Simulation summary

IrCo (#166)
functional: PBEsol+DMFT
γel: 17.292 mJ/(mol K²)

PdPt2AgO6 (#65), (001)-plane biaxial strain: +1.6%
functional: PBEsol+DMFT
γel: 13.88 mJ/(mol K²)

Fe2WCSn (#123), (001)-plane biaxial strain: -2%
functional: PBEsol+DMFT
γel: 86.90 mJ/(mol K²)

Ta2WMoC4 (#38)
functional: PBEsol+DMFT
γel: 14.224 mJ/(mol K²)

Ti2W10AlCu3 (#42)
functional: PBEsol+DMFT
γel: 37.71 mJ/(mol K²)

V5Ru4Co (#123), (001)-plane biaxial strain: -0.75%
functional: PBEsol+DMFT
γel: 74.18 mJ/(mol K²)

Hf2V2C3 (#12)
functional: PBEsol+DMFT
γel: 7.798 mJ/(mol K²)

Hf2V3Pt (#166), [0001] axis strained uniaxially by -1.5%
functional: PBEsol+DMFT
γel: 15.744 mJ/(mol K²)

Y2IrNiAl (#44)
functional: PBEsol+DMFT
γel: 9.790 mJ/(mol K²)

Rh2Sn3Pb (Fmm2)
functional: PBEsol+DMFT
γel: 6.498 mJ/(mol K²)

Sc2Co3CuAu3 (#8)
functional: PBEsol+DMFT
γel: 68.049 mJ/(mol K²)

RhPtNiGa (#216)
functional: PBEsol+DMFT
γel: 28.496 mJ/(mol K²)

VMoP2 (P63/mmc), on the lattice of MnMoP2
functional: PBEsol+DMFT
γel: 7.544 mJ/(mol K²)

ReFePt (#156)
functional: PBEsol+DMFT
remark: not the ground state
γel: 14.724 mJ/(mol K²)

pyrochlore Y2Ru2O7, (001)-plane biaxial strain: -3%
functional: PBEsol+DMFT
γel: 161.0 mJ/(mol K²)

TiRhCoZn (F-43m)
functional: PBEsol+DMFT
γel: 1.624 mJ/(mol K²)

ZrNi2B2 (#139)
functional: PBEsol+DMFT
γel: 7.740 mJ/(mol K²)

MnWB (P4/mbm), on the lattice of MoWB
functional: PBEsol+DMFT
γel: 23.046 mJ/(mol K²)

Pt3AgNi4 (#10)
functional: PBEsol+DMFT
γel: 99.36 mJ/(mol K²)

Ti4IrCo (#123), [100], [001] shear strain component = +2.4%
functional: PBEsol+DMFT
γel: 10.560 mJ/(mol K²)

MnFeGe2 (#123), (100)-plane biaxial strain: -0.75%
functional: PBEsol+DMFT
γel: 15.228 mJ/(mol K²)

GdCo2Si2 (P4/mmm), on the lattice of GdIr2Si2
functional: PBEsol+DMFT
γel: 17.140 mJ/(mol K²)

Sc2TaNbGe2 (001) surface (#115), 7.4 Å slab
functional: PBEsol+DMFT
γel: 15.252 mJ/(mol K²)

Sc3CoAg2 (#123)
functional: PBEsol+DMFT
γel: 14.880 mJ/(mol K²)

ScTiPt (#189)
functional: PBEsol+DMFT
γel: 4.947 mJ/(mol K²)

RhSn2 (Cmce), +1% uniaxial strain along [100]
functional: PBEsol+DMFT
γel: 2.406 mJ/(mol K²)

K2CuAuF6 (I4/mmm)
functional: PBEsol+DMFT
γel: 26.70 mJ/(mol K²)

HfTi2C (Cmmm), (100) surface, 4.6 Å film
functional: PBEsol+DMFT
γel: 15.780 mJ/(mol K²)

Ta3Nb2CN4 (#156)
functional: PBEsol+DMFT
γel: 6.78 mJ/(mol K²)

CrTi3C2N2 (#187), with the lattice vectors of CrMo3C2N2
functional: PBEsol+DMFT
γel: 23.424 mJ/(mol K²)

Ti3S3Se2Te (#156)
functional: PBEsol+DMFT
γel: 6.219 mJ/(mol K²)

NiAu4 (#71), with the lattice vectors of PdAu4
functional: PBEsol+DMFT
γel: 12.860 mJ/(mol K²)